Heusler Co<sub>2</sub>TiAl
functional: revTPSS
volume of the unit cell (16 atoms): 192.2 Å³
volume per atom: 12.01 Å³

zinc-blende ZnS
functional: DFT-PBE
volume of the unit cell: 161.3 Å³
number of atoms in the cell: 8

TaVGe<sub>2</sub> [#166]
functional: DFT-PBE
remark: not the ground state
volume of the unit cell (hexagonal axes): 205.7 Å³
number of formula units Z: 3

RbCr<sub>2</sub>F<sub>7</sub> [#10]
functional: r2SCAN+U
volume of the unit cell (Z = 1): 154.1 Å³
volume per atom: 15.41 Å³

Pr3Nd2Pt2Bi [Pna21]
functional: DFT-r2SCAN
volume of the unit cell (32 atoms): 947.2 Å³

HfZrS3Se [Pm]
functional: rVV10
volume of the unit cell: 142.4 Å³
number of formula units Z: 1

GaSn [#44]
functional: DFT-PBE
volume of the unit cell (Z = 6): 286.8 Å³

CaV<sub>2</sub>Ga<sub>4</sub> [#139]
functional: AM05
volume of the unit cell: 222.7 Å³
number of formula units Z: 2
volume per atom: 15.91 Å³